Calculated properties

At the vdW-DF3-opt2 level, GeTe2O8 [C2/m] shows a density ρ of 5.33 g/cm3 and a decomposition energy ΔE_d (compound minus competing phases) of 219 meV per atom.
According to r2SCAN+rVV10, amorphous Si93Mg7 oxynitride with 40% N (remark: a learned potential made the glass) has a density ρ of 2.65 g/cm3.
At the r2SCAN+rVV10 level, Y(OH)2Cl [#11] shows a density ρ of 3.76 g/cm3, a decomposition energy ΔE_d (compound minus competing phases) of -57 meV per atom and a crystal binding energy relative to isolated atoms of 5.03 eV atom⁻¹.
According to r2SCAN+rVV10, Ru3PdGa4 [#47] has a density ρ of 10.57 g/cm3, a decomposition energy ΔE_d (compound minus competing phases) of 3 meV per atom, a crystal binding energy relative to isolated atoms of 5.05 eV atom⁻¹ and an electronic density of states at the Fermi level N(E_F) of 0.31 per eV per atom.
According to r2SCAN+rVV10, NaCl-type holmium monophosphide has a density ρ of 7.35 g/cm3, a decomposition energy ΔE_d (compound minus competing phases) of -277 meV per atom and an electronic density of states at the Fermi level N(E_F) of 0.08 per eV per atom. When it is measured, the density is 7.304 g/cm³ (X-ray).
At the r2SCAN meta-GGA level, RbNaMgP2O7 [#36] shows a density ρ of 2.75 g/cm3.
At the r2SCAN meta-GGA level, Ta6C5 [C2/m] shows a density ρ of 14.46 g/cm3, a decomposition energy ΔE_d (compound minus competing phases) of -10 meV per atom, a crystal binding energy relative to isolated atoms of 8.48 eV atom⁻¹ and an electronic density of states at the Fermi level N(E_F) of 0.30 per eV per atom.
According to r2SCAN+rVV10, Pt2ZnGa [Fm-3m] has a density ρ of 15.28 g/cm3, a decomposition energy ΔE_d (compound minus competing phases) of 99 meV per atom, a crystal binding energy relative to isolated atoms of 4.80 eV atom⁻¹ and an electronic density of states at the Fermi level N(E_F) of 0.38 per eV per atom.